Calculated properties

With optB86b-vdW, we obtain for TlOF (P6_3mc) a unit-cell volume of 88.98 Å³ and a number of formula units Z of 2.
Calculations on EuSrAu2As2 (P-3m1) with DFT (PBEsol) yield a unit-cell volume of 139.8 Å³ and a number of formula units Z of 1.
Calculations on Hf6Ga2N (Fm-3m) with rMS-RPBEl yield a unit-cell volume (36 atoms) of 656.6 Å³ and a volume per atom of 18.24 Å³.
Calculations on NbTeS (P2/m) with vdW-DF3-opt1 yield a unit-cell volume (6 atoms) of 135.2 Å³ and a volume per atom of 22.54 Å³.
With r2SCAN meta-GGA, we obtain for ZnCo2O4 (Fd-3m) a unit-cell volume of 526.4 Å³ and a number of formula units Z of 8.
With MACE-MPA-0+D3(BJ) (machine-learned potential), we obtain for chalcopyrite AgAlS2 a unit-cell volume (16 atoms) of 333.8 Å³ and a volume per atom of 20.86 Å³.
Calculations on Be2Ru (P6_3/mmc) with r2SCAN meta-GGA yield a unit-cell volume of 113.5 Å³ and a number of atoms in the cell of 12.
Calculations on Zr2Sc2InGa (P-6m2) with MACE-MPA-0 (machine-learned potential) yield a unit-cell volume of 129.2 Å³ and a number of formula units Z of 1.
With HSE06 hybrid DFT, we obtain for YGaCu2Te4 (P2/m) a unit-cell volume of 220.3 Å³, a number of formula units Z of 1 and a volume per atom of 27.54 Å³.
With PET-OMAD-S (machine-learned potential), we obtain for BaTe3 (Cmcm) (remark: doubtful: it relaxed to a cell whose proportions differ from the given one's by over 8%) a unit-cell volume (16 atoms) of 594.2 Å³.
Calculations on DyCu2Si2 (I4/mmm) with r2SCAN meta-GGA yield a unit-cell volume (10 atoms) of 154.8 Å³.
With AM05, we obtain for fluorite-type AuIn2 a unit-cell volume of 278.6 Å³ and a number of formula units Z of 4.